Calculated properties

We ran PBEsol+DMFT on L12 CrCo3 and found that its Sommerfeld coefficient γ is 24.172 mJ/(mol K²). We ran PBEsol+DMFT on NbCrIr6 [P4/mmm] and found that its Sommerfeld coefficient γ is 36.032 mJ/(mol K²). When CuP2MoSe6 [C2/m] is calculated with PBEsol+DMFT, the Sommerfeld coefficient γ is 18.25 mJ/(mol K²). We ran PBEsol+DMFT on Mn3Pt [P63/mmc] and found that its Sommerfeld coefficient γ is 6.632 mJ/(mol K²). We ran PBEsol+DMFT on CaFeIrGe2 [I-4m2] (+0.75% isotropic strain within the (100) plane) and found that its Sommerfeld coefficient γ is 27.405 mJ/(mol K²). When MnGa2Al6 [P-62m] (P-62m site ordering, fraction of unlike pairs = 0%) is calculated with PBEsol+DMFT, the Sommerfeld coefficient γ is 6.696 mJ/(mol K²). We ran PBEsol+DMFT on ZrCo2Ge3 [I4/mmm] (-3% isotropic strain within the (001) plane) and found that its Sommerfeld coefficient γ is 9.780 mJ/(mol K²). We ran PBEsol+DMFT on Rh3NiAl6 [Amm2] and found that its Sommerfeld coefficient γ is 10.58 mJ/(mol K²). When the (100) facet of TiNb2As [I-4] (10.2 Å thick film) is calculated with PBEsol+DMFT, the Sommerfeld coefficient γ is 10.968 mJ/(mol K²). When Sc2Ru3Co [R-3m] (+1% [0001] uniaxial strain) is calculated with PBEsol+DMFT, the Sommerfeld coefficient γ is 15.810 mJ/(mol K²). We ran PBEsol+DMFT on the (11-20) surface of IrNi2Sb6 [P-31m] (6.6 Å film) and found that its Sommerfeld coefficient γ is 14.661 mJ/(mol K²). We ran PBEsol+DMFT on a 2D slab of V3Te2 [I4/mmm] (3L) and found that its Sommerfeld coefficient γ is 11.465 mJ/(mol K²). When ordered FeIn0.2Al0.8 [P4/mmm] is calculated with PBEsol+DMFT, the Sommerfeld coefficient γ is 20.26 mJ/(mol K²). We ran PBEsol+DMFT on TiAu9 [C2/m] and found that its Sommerfeld coefficient γ is 12.14 mJ/(mol K²). When TiNi2 [Fd-3m] is calculated with PBEsol+DMFT, the Sommerfeld coefficient γ is 11.415 mJ/(mol K²). When Ti4VN4 [I4/m] is calculated with PBEsol+DMFT, the Sommerfeld coefficient γ is 18.612 mJ/(mol K²).